DFT results

EV93 run on BaAg₂SiTeS₂Se in P1 finished: mean electron mass = 0.55 m_e
vdW-DF-C09 run on Zn₃CdTa₂N₆ in C2 finished: mean electron mass = 0.45 m_e
DFT (r2SCAN) run on Na₃SrCa₂AsSb₂ in Amm2 finished: mean electron mass = 0.28 m_e
DFT (r2SCAN) run on Na₆Zn(SO₄)₄·2H₂O in P1̄ finished: mean electron mass = 0.53 m_e
DFT-PBEsol run on Nb₂SbO₇F in Cmmm finished: mean electron mass = 0.32 m_e
DFT-PBEsol run on Cd4SnSiO8 in P2/m, at 4.5 GPa finished: mean electron mass = 0.17 m_e
DFT (LDA) run on In₃Al₂B₃P₈ in P222 finished: mean electron mass = 0.60 m_e
r2SCAN+rVV10 run on K₂TbTmS₄ in P2/m finished: mean electron mass = 0.57 m_e
r2SCAN+rVV10 run on AgGaTeS in Cc finished: mean electron mass = 0.14 m_e
DFT (r2SCAN) run on Ca4AcO(BO3)3 in Cm finished: mean electron mass = 0.58 m_e
DFT (r2SCAN) run on antifluorite potassium monoxide finished: mean electron mass = 0.42 m_e
r2SCAN-L run on Li2ThAs2 in P-3m1 finished: mean electron mass = 0.67 m_e